r2SCAN+rVV10 with HSE06 band edges gives molybdenum diselenide (0001) (P63/mmc) covered by NaHoS2 (10-14) (R-3m) (remark: 4f levels left out) a valence band step from MoSe2 to NaHoS2 of -0.406 eV and a conduction band step from MoSe2 to NaHoS2 of 1.30 eV. r²SCAN gives La2RuAuIn (P21/m) a real part of the dielectric function at 633 nm of -1.1 and an ε2 at 633 nm of 23. r2SCAN+rVV10 gives Cs2SeBr4 (I4/mmm) an electron effective mass in the ab plane of 0.50 m_0. r2SCAN+rVV10 shifted to the HSE06 gap gives K2NaUTe4 (P2/m) a long-wavelength refractive index of 2.68, an optical permittivity ε_opt of 7.16, a refractive index at 589 nm of 2.62, an optical anisotropy Δn in the long-wavelength limit of 0.446, a Δn(589 nm) of 0.711 and an optical absorption edge at 1 μm⁻¹ (direct transitions only) of 1.08 eV. r2SCAN+rVV10 predicts that LaCo2Sb2 (Fmmm) has a DOS within ~0.4 eV of EF of 0.458 states/eV per atom, a spin polarisation near the Fermi level of -17.26 % and a highest spin moment of any atom of 1.079 μ_B. r2SCAN with HSE06's shift gives amorphous Sb34Ge31Te35 (remark: a learned potential made the glass; this method failed a lab check: Tauc gap, between like materials) a calculated optical band gap Eg from the Tauc plot of 0.397 eV. r²SCAN gives Ba2NiCuP2 (P-6m2) a volume of 22.7 Å³/atom. PBEsol+D3(BJ) gives Mg3CdSTe3 (R3m) a bulk modulus K of 43 GPa. GGA-PBEsol gives HfCu (Pmma) a lowest ω_opt(Γ) (< 0 if imaginary) of 67.98 1/cm. GGA-PBEsol predicts that Sc2CdIn (Fm-3m) has an enthalpy of formation of -0.44 eV per atom. r2SCAN+rVV10 and r2SCAN predicts that Ba2GeS4 (P21/m) has a Frohlich coupling strength for holes of 3.32, a h⁺ polaron binding energy of 85 meV and a mean energy of the longitudinal polar phonons of 23 meV. r²SCAN predicts that Y6CN2S2 (C2/m) has an elastic stiffness constant C46 of -1.3 GPa. r²SCAN gives YCo4Ga8 (I4/mmm) an Y-site Vzz of 3.41 ×10²¹ V/m², an asymmetry parameter η of the Y EFG tensor of 0.11, a Co-site Vzz of -5.46 ×10²¹ V/m², an asymmetry parameter η of the Co EFG tensor of 0.74, an absolute value of the nuclear quadrupole coupling constant of cobalt of 55.4 MHz and a highest nuclear quadrupole resonance frequency of cobalt of 11.2 MHz. r2SCAN+rVV10 gives AgHg2NpO6 (P-1) an Ag-site Vzz of 16.3 ×10²¹ V/m² and an asymmetry parameter η of the Ag EFG tensor of 0.97. r2SCAN with HSE06's shift predicts that amorphous C88B7Si5 at 3.206 g/cm³ (remark: a learned potential made the glass; this method failed a lab check: refractive index) has a refractive index at 633 nm of 2.991. r²SCAN gives rock-salt ZrN (Fm-3m) a mean onsite force constant of the zirconium atoms of 207 N/m and a mean onsite force constant of the nitrogen atoms of 185 N/m. PET-OMat-S (machine-learned potential) gives Sr3Ag2Cu2P4 (P-3m1) a Voigt–Reuss–Hill shear modulus of 25.83 GPa, a VRH-averaged elastic modulus E of 67.77 GPa, an elastic constant C11 of 112.2 GPa, an elastic constant C12 of 52.43 GPa, an elastic constant C13 of 31.10 GPa and an elastic constant C33 of 93.82 GPa. r2SCAN+rVV10 predicts that mercuric fluoride (110) (Fm-3m) on zinc selenide (110) (F-43m) has a work of separation of 1.46 J/m2, a minimum interfacial distance of 1.93 Å and an interface dipole of -0.229 eV. r2SCAN+rVV10 predicts that K2AtBr (R-3m) has an enthalpy of formation of -1.72 eV per atom. r²SCAN predicts that a substitutionally disordered alloy of Mo0.375In0.625N (P63mc) (remark: The cell didn't keep the structure that is given, since its atoms moved up to 1.7 Å from their sites and it was strained by 5%, so its values are those of a distorted form) has an enthalpy of formation of -0.03 eV per atom. HSE06 gives the In0.25Ga0.75As/GaAs(001) heterojunction with an interfacial O_As defect (incorporated dose: 1.56x10^14 at/cm2) a segregation energy E_seg from the GaAs interior of -0.28 eV, a segregation energy E_seg from the In0.25Ga0.75As interior of 0.04 eV and a partition energy E_part (in In0.25Ga0.75As − in GaAs) of -0.32 eV. r2SCAN+SOC gives electrons in ZnSnAsP (Cc) (remark: The undoped crystal's own electrons and holes change the coefficient by 10 μV/K or more up to 10¹⁸ per cm³ at 900 K, and the second set's often at heavier doping and lower temperature too. Those values hang on the gap, and on giving electrons and holes the same relaxation time. r2SCAN usually makes a gap too narrow. HSE06 gives these bands a gap of 1.14 eV) a peak τ-scaled power factor σS²/τ at 300 K of 11 ×10¹⁰ W/(m K² s), a peak τ-scaled power factor σS²/τ at 600 K of 37 ×10¹⁰ W/(m K² s) and a peak τ-scaled power factor σS²/τ at 900 K of 73 ×10¹⁰ W/(m K² s). r²SCAN gives V2RuRh3 (P2/m) a volume of 13.5 Å³/atom. r2SCAN+rVV10 gives R-3 CaPtF6(01-12) on Pca21 HfO2(210) a work of separation of 1.08 J/m2, a minimum interfacial distance of 2.11 Å and an interface dipole of 0.0834 eV.